[r2SCAN+rVV10] PbIn2Se4 in Pnma: energy released on O2 uptake = 4.09 eV per molecule, O2 mass uptake (step 1) = 6.4 %
[r2SCAN+rVV10] La4Ir9B2 in P-3m1, species: O2: energy released on O2 uptake = 9.39 eV per molecule, O2 mass uptake (step 1) = 2.1 %